{"compound": "zirconium antimonide Zr5Sb3", "space_group": "P6_3/mcm", "method": "PBE", "mass density [g cm⁻³]": 7.53, "decomposition energy ΔE_d (compound minus competing phases) [meV/atom]": 9, "E_coh per atom [eV atom⁻¹]": 5.56, "DOS at the Fermi level [per eV per atom]": 1.27}
{"compound": "cesium gadolinium zinc telluride CsGdZnTe3", "space_group": "Cmcm", "experiment": "density = 5.679 g/cm³ (orthorhombic, 153 K, calculated from X-ray cell)", "method": "r²SCAN", "mass density [g cm⁻³]": 5.46, "decomposition energy ΔE_d (compound minus competing phases) [meV/atom]": -21, "E_coh per atom [eV atom⁻¹]": 3.47}